| formula | symmetry | case | functional | remark | result |
|---|---|---|---|---|---|
| Sr12Ga14O33 | P1 | - | DFT-HSE06 | - | computed band gap 3.70 eV |
| Sn$_3$Ge$_2$Si | Imm2 | - | DFT-r2SCAN | without LO-TO splitting | highest zone-center phonon 371 cm-1 |
| LaFClI | R3m | -0.75% biaxial strain in the (0001) plane | PET-MAD-S 1.6+D3(BJ) (machine-learned potential) | without LO-TO splitting | highest zone-center phonon 309 cm-1 |
| Cs$_2$PbCdF$_6$ | Fm-3m | - | r2SCAN shifted to the HSE06 gap | - | refractive index at long wavelengths 1.63; electronic permittivity 2.66; refractive index at 589 nm 1.65; Abbe number 42; onset of direct absorption at 1 per μm 5.98 eV; computed onset above band gap 0.76 eV |
| Ba5P9 | Fdd2 | (100) surface, ending in P over P, P and P | r2SCAN+rVV10 | - | surface energy 0.71 J/m2 |
| CuNbO$_3$ | P2$_1$/c | - | DFT-r2SCAN | - | largest Pockels coefficient 0.00 pm/V; largest n3r 0.00 pm/V; largest n3r over the permittivity along the field 0.00 pm/V |
| NaCeIn2I6 | R3 | - | r2SCAN+U | - | electrons per atom (filled shells, I 5p) 5.3; band centre from the valence band top (filled shells, I 5p) -1.79 eV |
| Mg$_2$ZnMoO$_6$ | R3 | - | DFT-r2SCAN | - | hole Frohlich coupling 3.72; hole polaron binding 243 meV; mean longitudinal polar phonon 64 meV |
| Ba$_2$CuNiGe$_6$ | Amm2 | - | DFT-r2SCAN | - | volume 20.8 Å³/atom |
| K$_2$Sn(NH$_2$)$_6$ | R-3 | conduction electrons | r2SCAN + SOC | - | Seebeck coefficient at 600 K (doping 1e+18 per cm³) -482 μV/K; Seebeck coefficient at 600 K (doping 1e+19 per cm³) -287 μV/K; Seebeck coefficient at 600 K (doping 1e+20 per cm³) -116 μV/K |
| TiSi2-type RuAl$_2$ | - | point defect Au$_\text{Al}$, 1 in 16 | WC | doubtful: it includes the strain energy of another functional's geometry | substitution energy 1.98 eV |
| ordered In$_2$S$_{1.5}$Se$_{1.5}$ | Pm | 2D sheet, 1 layer | rVV10 | - | cleavage energy 0.42 J/m2 |